DFT results

[DFT (r2SCAN)] Cu2AgZn8 (C2/m): Cu 3d orbital occupancy per atom = 9.8, normalized first moment of the occupied Cu 3d projected density of states about EF = -3.63 eV, Ag 4d orbital occupancy per atom = 9.8, normalized first moment of the occupied Ag 4d projected density of states about EF = -5.90 eV, Zn 3d orbital occupancy per atom = 10, normalized first moment of the occupied Zn 3d projected density of states about EF = -8.07 eV
[r2SCAN+rVV10] Ba3La3MgTe8 (R-3m, rhombohedral): Ba 5p orbital occupancy per atom = 6.0, normalized first moment of the occupied Ba 5p projected density of states about EF = -14.47 eV, La 5d orbital occupancy per atom = 1.9, La 4f orbital occupancy per atom = 0.2, normalized first moment of the occupied La 4f projected density of states about EF = -2.58 eV, Te 5s orbital occupancy per atom = 1.8
[r2SCAN+rVV10] C12H9BrN4O (P-1, triclinic): C 2p orbital occupancy per atom = 2.7, band center ε_2p − E_VBM of occupied C states = -5.31 eV, H 1s orbital occupancy per atom = 0.7, band center ε_1s − E_VBM of occupied H states = -6.39 eV, O 2p orbital occupancy per atom = 4.6, band center ε_2p − E_VBM of occupied O states = -3.26 eV
[DFT (r2SCAN)] Y3GaSi3 (Imm2, orthorhombic): Si 3p orbital occupancy per atom = 2.9, normalized first moment of the occupied Si 3p projected density of states about EF = -3.33 eV